First-principles data

MgCuP₄O₁₂ (space group C2/c), temp. 300 K / r²SCAN / size of cubic forces relative to harmonic forces in per cent for classical thermal motion: 13
LuSr₂S₃ (space group P-3m1) / r2SCAN, from the optical spectrum / plasma frequency ω_p of the free electrons: 3.35 eV
Mo₂VO₆ (space group P4₂/mnm) / r2SCAN+U / imaginary dielectric function ε_2 (interband only) at 0.5 eV: 18 / imaginary dielectric function ε_2 (interband only) at 0.75 eV: 22 / imaginary dielectric function ε_2 (interband only) at 1 eV: 12 / imaginary dielectric function ε_2 (interband only) at 1.25 eV: 6.1 / imaginary dielectric function ε_2 (interband only) at 1.5 eV: 4.3 / imaginary dielectric function ε_2 (interband only) at 2 eV: 2.8
GaMgTlF₆ (space group Imma) / r²SCAN / m_h* (∥ c): 5.5 m_e / m_h* (∥ a): 8.6 m_e / hole effective mass along the b axis: 10 m_e
Re₂ZnSr₄O₁₂ (space group R-3m), free holes / r2SCAN + SOC / thermopower at 300 K for a doping level of 1e+18 cm⁻³: 772 μV/K / thermopower at 300 K for a doping level of 1e+19 cm⁻³: 573 μV/K / thermopower at 300 K for a doping level of 1e+20 cm⁻³: 375 μV/K / thermopower at 300 K for a doping level of 1e+21 cm⁻³: 176 μV/K
cubic calcium fluoride, calcium–fluorine divacancy / r²SCAN (remark: the host may rearrange around v_Ca–v_F(+2); a lower state of v_Ca–v_F(+2) may be missing; the host may rearrange around v_Ca(+1); a lower state of v_Ca(+1) may be missing) / binding energy of the complex for (Vac_{Ca}–Vac_{F})²⁺ from Vac_{Ca}¹⁺ + Vac_{F}¹⁺ (positive means attraction): 0.07 eV
Bi₂Au₂RbCs₃ (space group Pm) / r2SCAN+rVV10 / Bi 6s orbital occupancy per atom: 1.8 / Bi 6s-band center vs. VBM (occupied states): -10.20 eV / Bi 6p orbital occupancy per atom: 4.3 / Bi 6p-band center vs. VBM (occupied states): -1.31 eV
In₄Rh₂Hf₅ (space group Pbam) / r²SCAN / mass per unit volume: 11.72 g/cm³ / decomposition energy (negative if stable): -28 meV atom⁻¹ / atomization energy per atom: 5.31 eV atom⁻¹ / density of states at the Fermi level: 0.24 per eV per atom
diamond cubic Si (space group Fd-3m), C on Si's site, in the growth that favours it most / r2SCAN with HSE06 band edges / formation energy at the VBM for charge state 0: 2.21 eV / formation energy at the VBM for charge state -1: 3.94 eV
CuCo₂Hf₂MgSb₃ (space group P3m1) / r²SCAN / mass per unit volume: 9.16 g/cm³ / decomposition energy (negative if stable): 42 meV atom⁻¹ / atomization energy per atom: 4.47 eV atom⁻¹
GaInCu₂S₄(101) surface (space group I-4), outermost layer S, subsurface Ga, from the bulk band edges / r²SCAN / CBM depth below vacuum: 4.61 eV
Sn₃Mo₂Nb₄C₃ (space group C2/c) / r²SCAN / DOS at E_F with SOC: 0.54 per eV per atom